Calculated properties

HSE06 + spin-orbit coupling run on BaLaCuSeS2 in Cmcm, electrons finished: maximum PF/τ at 300 K = 3.7 ×10¹⁰ W/(m K² s), maximum PF/τ at 600 K = 10 ×10¹⁰ W/(m K² s), maximum PF/τ at 900 K = 18 ×10¹⁰ W/(m K² s)